Simulation summary

When In<sub>2</sub>Al<sub>2</sub>P<sub>3</sub>As (space group P-4m2) is calculated with DFT (r2SCAN), the unit cell volume is 188.7 Å³ and the number of formula units Z is 1.